r²SCAN gives Nd2Pd3Pb5 (space group Cmc21) a unit cell volume of 981.6 Å³ and a number of atoms in the cell of 40.
r²SCAN gives BaCa2Mg (space group P4/mmm) a unit cell volume (4 atoms) of 170.4 Å³ and a volume per atom of 42.60 Å³.
r²SCAN gives K2PdF3Br (space group Amm2) a unit cell volume (Z = 2) of 281.6 Å³.
PET-OMat-S+D3(BJ) (machine-learned potential) gives Sn2SeS3 (space group C2) (remark: doubtful: it relaxed to a cell whose proportions differ from the given one's by over 8%) a conventional cell volume of 327.1 Å³ and a number of formula units Z of 2.
DFT-LDA predicts that B4N3Sb (space group Pmm2) has a unit cell volume (8 atoms) of 103.0 Å³.
GGA-PBEsol gives Ca5N2SeS (space group Cm) a volume of the unit cell of 373.8 Å³ and a number of atoms in the cell of 18.
optB86b-vdW predicts that ZnGeN2 (space group P-6m2) has a volume of the conventional unit cell (Z = 1) of 52.96 Å³ and a volume per atom of 13.24 Å³.
GGA-PBE predicts that Mo7W (space group Im-3m) has a unit cell volume of 252.6 Å³ and a number of atoms in the cell of 16.
DFT-LDA predicts that Sn2Si (space group P3m1) has a volume of the conventional unit cell of 174.9 Å³ and a number of formula units Z of 2.
r2SCAN+rVV10 gives GeSiS (space group P2221) a volume of the unit cell of 1465 Å³ and a number of atoms in the cell of 66.
r²SCAN gives Ti2Ga2N (space group P-3m1) a unit cell volume (Z = 6) of 420.6 Å³.
GGA-PBEsol gives MoCoGe (space group Pnma) a unit cell volume (Z = 4) of 156.4 Å³.
CHGNet 0.3.0 (machine-learned potential) predicts that TiBiFe2O6 (space group R3) has a volume of the conventional unit cell (hexagonal axes) of 364.1 Å³ and a number of atoms in the cell of 30.
r2SCAN+U+rVV10 predicts that MgCr(CO3)2 (space group C2) has a volume of the conventional unit cell (Z = 16) of 1542 Å³.
r²SCAN gives TlLa3O6 (space group Ia-3) a cell volume of 1410 Å³ and a number of atoms in the cell of 80.
r2SCANh predicts that Li6O2(O2) (space group P-3m1) has a cell volume of 83.10 Å³ and a number of formula units Z of 1.
GGA-PBE predicts that Al3NAs2 (space group P3m1) has a unit cell volume (6 atoms) of 113.0 Å³.
GGA-PBEsol gives Mg2Zn2S3Te (space group P3m1) a unit cell volume of 184.1 Å³ and a number of formula units Z of 1.
r2SCAN+rVV10 predicts that Li2GeAs2 (space group Fdd2) has a conventional cell volume (Z = 8) of 806.4 Å³.
r²SCAN predicts that CaSc2S4 (space group Pnma) has a unit cell volume of 581.6 Å³ and a number of atoms in the cell of 28.
r2SCAN+rVV10 gives Cu3Ni4Ge2 (space group P-3m1) a volume of the conventional unit cell of 101.7 Å³ and a number of formula units Z of 1.
r2SCAN+rVV10 gives LaGaH6 (space group R-3m) a unit-cell volume (hexagonal axes) of 223.5 Å³ and a number of formula units Z of 3.
SevenNet-0 (machine-learned potential) gives HfTi2N3 (space group I4/mmm) a cell volume (12 atoms) of 125.3 Å³.
BEEF-vdW gives Ca2NiCuAs2 (space group P-6m2) a unit cell volume of 122.7 Å³ and a number of formula units Z of 1.
GGA-PBEsol predicts that SnSiO4 (space group Pmn21) has a cell volume of 119.5 Å³ and a number of formula units Z of 2.
r²SCAN gives Ta8Co2SiGe (space group P422) a conventional cell volume (12 atoms) of 190.4 Å³.
rVV10 gives TiV2S4Se2 (space group P-3m1) a unit cell volume of 175.3 Å³ and a number of formula units Z of 1.
r²SCAN gives ScTi2Co2 (space group P4/mbm) a cell volume of 151.1 Å³, a number of atoms in the cell of 10 and a volume per atom of 15.11 Å³.
GGA-PBEsol gives TiTaWRh (space group F-43m) a cell volume of 247.3 Å³, a number of formula units Z of 4 and a volume per atom of 15.46 Å³.
r2SCAN+D3(BJ)-ATM gives C2N4O4Te3 (space group C2/c) a volume of the conventional unit cell of 922.4 Å³, a number of formula units Z of 4 and a volume per atom of 17.74 Å³.
r²SCAN predicts that GdPS (space group Pnma) has a volume of the unit cell (24 atoms) of 493.7 Å³.
DFT-LDA gives Al2B2As3P (space group P-6m2) a cell volume V (Z = 1) of 134.8 Å³.